According to r²SCAN, DyHfN₂I in P3m1 has a cell volume (Z = 1) of 95.80 Å³ and a volume per atom of 19.16 Å³.
At the PBE+U level, GdGaB₄ in Cmmm shows a cell volume of 260.2 Å³ and a number of atoms in the cell of 24.
At the r2SCAN+rVV10 level, KLuTe2 in R-3m shows a cell volume (hexagonal axes, 12 atoms) of 404.4 Å³.
According to r2SCAN+rVV10, Cs₄CaF₆ in R3̄c has a cell volume (hexagonal axes, 66 atoms) of 1511 Å³.